Simulation summary

| formula | symmetry | method | result |
|---|---|---|---|
| chalcopyrite silver aluminum selenide | - | PET-OMat-S (machine-learned potential) | unit cell volume 404.4 Å³; number of atoms in the cell 16 |
| PbSbSe2F | P4/nmm, No. 129 | r²SCAN+rVV10 | cell volume V (Z = 2) 237.3 Å³ |
| Rh3B | Pnma | r²SCAN | unit cell volume 190.2 Å³; number of formula units Z 4 |
| Mg$_{6}$Ge$_{2}$Si | No. 189 | r²SCAN | unit-cell volume 177.6 Å³; number of formula units Z 1; volume per atom 19.73 Å³ |
| PtZr$_{3}$ | No. 223 | SevenNet-0 (machine-learned potential) | unit cell volume 163.2 Å³; number of formula units Z 2; volume per atom 20.40 Å³ |
| copper pyrovanadate | No. 62 | r²SCAN+U | unit cell volume 627.9 Å³; number of atoms in the cell 44; volume per atom 14.27 Å³ |
| Pt2Ni3Ge2Si3 | P3m1 | PET-OMat-S (machine-learned potential) | cell volume V (10 atoms) 155.1 Å³ |
| C4Cl3CoO4Si | R3 | r²SCAN+rVV10 | cell volume V (hexagonal axes, Z = 3) 717.8 Å³ |
| ZrCu$_{2}$CaS$_{4}$ | No. 7 | GGA-PBEsol | cell volume (16 atoms) 273.7 Å³ |
| Pb$_{2}$BaCl$_{6}$ | No. 162 | r²SCAN+rVV10 | cell volume 306.4 Å³; number of formula units Z 1 |
| IrPb$_{2}$O$_{4}$ | No. 139 | r²SCAN | volume of the conventional unit cell (14 atoms) 200.5 Å³ |
| AuSb2 | Fm-3m | r²SCAN+D4 | unit-cell volume (12 atoms) 315.7 Å³ |
| Ga$_{5}$Ni$_{3}$Sc$_{2}$ | No. 36 | r²SCAN | unit cell volume 596.0 Å³; number of formula units Z 4 |
| fcc nickel | - | DFT-LDA | cell volume V (4 atoms) 40.13 Å³ |
| Sn$_{2}$TiS$_{6}$ | No. 12 | PBE+D3(BJ) | unit cell volume 383.7 Å³; number of atoms in the cell 18; volume per atom 21.32 Å³ |
| B82-AlZr$_{2}$ | No. 194 | r²SCAN+rVV10 | unit-cell volume (Z = 2) 122.5 Å³ |
| Na$_{6}$Se$_{2}$O$_{8}$FCl | No. 225 | GGA-PBEsol | cell volume V 1119 Å³; number of formula units Z 4 |
| gamma-CuI | F-43m | DFT-LDA | unit cell volume 207.8 Å³; number of atoms in the cell 8 |
| SnSTe | No. 74 | GGA-PBEsol | unit cell volume (Z = 8) 658.5 Å³; volume per atom 27.44 Å³ |
| ZrSSe | No. 10 | PET-MAD-S 1.6+D3(BJ) (machine-learned potential) | cell volume (Z = 2) 145.3 Å³ |
| CoRu$_{3}$ | No. 187 | PET-OMat-S (machine-learned potential) | unit cell volume (Z = 1) 52.40 Å³ |
| MoNbCo$_{2}$S$_{6}$ | No. 164 | r²SCAN+rVV10 | conventional cell volume (Z = 8) 1314 Å³ |
| MgCuN | No. 139 | HSE | volume of the unit cell (24 atoms) 314.2 Å³ |
| NiAsP | No. 31 | GGA-PBE | unit cell volume (6 atoms) 91.80 Å³; volume per atom 15.30 Å³ |
| NbTaN$_{2}$ | No. 69 | r²SCAN | unit cell volume 609.5 Å³; number of formula units Z 12 |
| In5P3AsSb | Cm | GGA-PBEsol | cell volume 551.7 Å³; number of formula units Z 2 |
| Sn$_{2}$Pt$_{2}$NbSc | No. 122 | r²SCAN | cell volume 498.7 Å³; number of formula units Z 4 |
| MnMoAs | No. 215 | GGA-PBEsol | volume of the unit cell (12 atoms) 181.0 Å³; volume per atom 15.09 Å³ |
| Al$_{2}$GaInN$_{4}$ | No. 156 | GGA-PBEsol | cell volume 95.08 Å³; number of formula units Z 1 |
| CdAlAg$_{10}$ | No. 12 | GGA-PBEsol | volume of the conventional unit cell 401.7 Å³; number of atoms in the cell 24 |
| AgPt | No. 187 | DFT-LDA | cell volume (Z = 1) 30.52 Å³; volume per atom 15.26 Å³ |
| PtHf$_{2}$Se$_{6}$ | No. 148 | rVV10 | conventional cell volume (hexagonal axes) 671.4 Å³; number of atoms in the cell 27 |